{"formula": "tetragonal Ca2Rh4SnSb3", "sg": "No. 115", "xc": "r2SCAN", "DOS at the Fermi level [per eV per atom]": 0.49}
{"formula": "orthorhombic Pd2Pt7GaSb2", "sg": "No. 65", "xc": "r2SCAN", "DOS at the Fermi level [per eV per atom]": 0.71}
{"formula": "La2CoGeN", "sg": "P21/m", "xc": "r2SCAN", "DOS at the Fermi level [per eV per atom]": 0.52}
{"formula": "orthorhombic La6Zn5Ge", "sg": "No. 65", "xc": "r2SCAN", "DOS at the Fermi level [per eV per atom]": 0.93}
{"formula": "Sr3Au4", "sg": "R-3", "xc": "r2SCAN", "DOS at the Fermi level [per eV per atom]": 0.41}
{"formula": "ScZr2P2", "sg": "P4/mbm", "xc": "r2SCAN", "DOS at the Fermi level [per eV per atom]": 0.45}
{"formula": "monoclinic Ni2Cu5Zn2", "sg": "No. 8", "xc": "r2SCAN", "DOS at the Fermi level [per eV per atom]": 0.37}
{"formula": "hexagonal MnAl2Si", "sg": "No. 194", "xc": "r2SCAN", "DOS at the Fermi level [per eV per atom]": 0.30}